With r2SCAN+rVV10, we obtain for C9H13Cl2CoNS2 [P-1] an average Bader charge of N of -1.34 e, an average Bader charge of H of 0.08 e, an average Bader charge of Co of 1.16 e, an average Bader charge of C of 0.05 e, an average Bader charge of S of 0.01 e and an average Bader charge of Cl of -0.70 e. Calculations on MnCo2 [Fd-3m] with MACE-MPA-0 (machine-learned potential) yield a bulk modulus K of 162 GPa. With r2SCAN+rVV10, we obtain for K2Sc2Sb2O [I4/mmm] an interband ε2 at 0.5 eV of 4.8, an interband ε2 at 0.75 eV of 3.4, an interband ε2 at 1 eV of 3.3, an interband ε2 at 1.25 eV of 5.1, an interband ε2 at 1.5 eV of 4.6 and an interband ε2 at 2 eV of 5.4. Calculations on LaYNi2Ga2 [P-3m1] with DFT (r2SCAN) yield an interband ε2 at 0.5 eV of 70, an interband ε2 at 0.75 eV of 45, an interband ε2 at 1 eV of 31, an interband ε2 at 1.25 eV of 20, an interband ε2 at 1.5 eV of 18 and an interband ε2 at 2 eV of 13. With hybrid DFT (HSE06), we obtain for a (001)-oriented surface of CoRuP2 [P21/m] (t_film = 5.8 Å) (remark: doubtful) a mean density of states in a window of roughly ±0.2 eV centred on EF of 0.457 states/eV per atom. With DFT (r2SCAN), we obtain for Ba2CN2BrI [Cm] (at 6 GPa) a lowest optical-branch frequency at the BZ center (negative for an imaginary mode) of 63.56 1/cm, a mean high-frequency relative permittivity of 3.703 and a long-wavelength refractive index n∞ averaged over polarisation directions of 1.924. With r2SCAN shifted to the HSE06 gap, we obtain for sodium hexafluoroplumbate [P42/mnm] a lowest photon energy with direct absorption coefficient α_dir ≥ 1 μm⁻¹ of 5.95 eV, a calculated offset of the absorption onset above the band gap of 0.28 eV, a lowest photon energy with direct absorption coefficient α_dir ≥ 10 μm⁻¹ of 6.25 eV, a linear absorption coefficient (direct transitions, 589 nm) of 0.00 per μm and a η_max of an ideal 0.5 μm thick solar cell (direct transitions only) of 0.0 %. With DFT (r2SCAN), we obtain for Fe2GaAl [Pmmm] a cohesive energy (E_coh) of 4.07 eV atom⁻¹ and a mass density of 6.67 g/cc. Calculations on CaFe2Si2 [I4/mmm] (-3% uniaxial deformation along [001]) with DFT (r2SCAN) (remark: doubtful) yield a volume of 15.5 A^3/atom. Calculations on La2ScAgO [P4/mmm] with DFT (r2SCAN) yield a saturation magnetisation μ_0M_s of 0.077 T and a spin polarisation at the Fermi level of 23 %. With r2SCAN+U, we obtain for Sc2Cr2O7 [C2/m] a Pugh's ductility index (B/G) of 2.81, a longitudinal wave velocity of 7.91 km s⁻¹, a vt of 3.89 km s⁻¹, an average elastic wave velocity vm of 4.37 km s⁻¹, a characteristic Debye temperature Θ of 560 K and a minimum lattice thermal conductivity of 1.6 W m⁻¹ K⁻¹. Calculations on C on O's site in BiBO3 [P21/c] (site 4e at 0.43 0.61 0.33, in the growth that favours it most) with r2SCAN with HSE06 band edges (remark: further charges may be stable) yield a defect formation energy at the valence band maximum (q = -2) of 9.54 eV. Calculations on NbFeSb(100) (F-43m) on a Sr2Nb2O7(010) (Cmc21) substrate with r2SCAN+rVV10 yield a W_sep of 1.36 J/m² and a shortest distance across the interface of 1.95 angstrom. Calculations on Ce_{Na} in Na2BeB2O5 [C2/c] (in the growth limit that most favours this defect) with r2SCAN with HSE06 band edges yield a midgap formation energy of 0.59 eV. With DFT (r2SCAN), we obtain for ZrPdZn2 [Cmcm] a 4d-projected electron count per Zr site in the occupied bands of 3.3, an EF-referenced center of mass of the occupied Zr 4d partial DOS of -1.99 eV, a 4d-projected electron count per Pd site in the occupied bands of 9.4, an EF-referenced center of mass of the occupied Pd 4d partial DOS of -3.64 eV, a 3d-projected electron count per Zn site in the occupied bands of 9.9 and an EF-referenced center of mass of the occupied Zn 3d partial DOS of -7.34 eV. Calculations on β-cristobalite SiO2 [I-42d] with HSE06 (on a learned potential's structures, which DFT didn't relax again where its forces were small, with any size correction from that potential's own relaxations, and in HSE06's lattice) (remark: here with no correction for the supercell's size) yield a copper interstitial migration energy along the most favorable pathway (HSE06) of 0.184 eV. Calculations on CeLaCd3Pb3 [P-4m2] with SevenNet-0 (machine-learned potential) yield a Hill-averaged shear modulus GH of 16.45 GPa, an E_VRH of 44.68 GPa, an elastic tensor component C11 of 65.74 GPa, an elastic tensor component C12 of 45.01 GPa, an elastic tensor component C13 of 45.39 GPa and an elastic tensor component C33 of 68.37 GPa. Calculations on AgBrF5 [P-1] with r2SCAN+rVV10 shifted to the HSE06 gap yield a refractive index for 589 nm light polarised at an angle of 34° to the a-axis of 1.76, a n(589 nm) at 16° from the b axis of 2.01 and a refractive index at 589 nm at 37° to the c axis of 3.41. Calculations on BaZr4(AsO4)6 [R-3] with DFT (r2SCAN) yield a m* of holes parallel to the (001) plane of 30 m0 and a mh* along c of 22 m0. Calculations on Tb on BAs(001) with r2SCAN with HSE06 band edges (remark: this method failed a lab check: a barrier's change between two contacts on one III–V crystal; this method failed a lab check: a barrier's change between two nitrides or other such compounds on Si or Ge; 4f levels left out) yield an electron injection barrier of 0.917 eV and a hole injection barrier of 0.844 eV. Calculations on CuPtTeO6 [C2/c] with DFT (r2SCAN) yield an average frequency weighted by the Cu partial VDOS of 167 1/cm, an average frequency weighted by the Pt partial VDOS of 204 1/cm, an average frequency weighted by the Te partial VDOS of 246 1/cm and an average frequency weighted by the O partial VDOS of 484 1/cm. With r2SCAN+rVV10, we obtain for In5Sn2Bi5 [C2/m] a N(EF) with SOC of 0.51 per eV per atom. Calculations on CeNBr [P4/nmm] with r2SCAN+rVV10 yield a Pugh's ductility index (B/G) of 1.34, a longitudinal wave velocity of 3.68 km s⁻¹, a vt of 2.25 km s⁻¹, an average elastic wave velocity vm of 2.49 km s⁻¹, a characteristic Debye temperature Θ of 270 K and a minimum lattice thermal conductivity of 0.61 W m⁻¹ K⁻¹. Calculations on Sn3GeS4 [Pm] with r2SCAN+rVV10 yield a calculated volume deformation potential of the minimum direct band gap of 4.87 eV and a B of 30.0 GPa. Calculations on La2YMgCo [P4/mmm] with DFT (r2SCAN) yield an interband ε2 at 3 eV of 10 and an interband ε2 at 5 eV of 4.4. Calculations on LiEu3O4 [Pnma] with DFT (r2SCAN) yield an elastic tensor component C44 of 54.9 GPa, an elastic tensor component C55 of 54.8 GPa and an elastic tensor component C66 of 50.8 GPa. Calculations on Ir_{Co} (next to 12 Co) in Co7Al [Fm-3m] (sublattice concentration 1/28) with HISS yield a mean density of states in a window of roughly ±0.4 eV centred on EF of 0.261 states/eV per atom, a spin polarization ratio near the Fermi energy of -0.99 %, a net spin magnetisation per cell of 44.62 μ_B and a maximum site-projected spin moment of 1.847 μ_B. With DFT (r2SCAN), we obtain for UMn4Al8 [I4/mmm] a calculated energy gap including spin-orbit interaction of 0.00 eV. Calculations on LaPdHg [P-62m] with DFT (r2SCAN) yield a volume of 23.8 A^3/atom. With hybrid DFT (HSE06), we obtain for C8H26Br6O4S4Te [P-1] a calculated Eg^dir of 3.42 eV, a calculated energy gap including spin-orbit interaction of 3.06 eV and a calculated Eg^dir (with SOC) of 3.09 eV. With r2SCAN+rVV10, we obtain for ZrN(100) (Fm-3m) on a HfS2(0001) (P-3m1) substrate (remark: this method failed a lab check: work of separation) a W_sep of 1.55 J/m². Calculations on Li3NiPd12B2 [Cm] with DFT (r2SCAN) yield an enthalpy of formation of -0.30 eV atom⁻¹.